DFT results

* tetragonal AlLaZnIn2 (space group I4mm, #107): PBEsol volume of the conventional unit cell (10 atoms) 225.9 Å³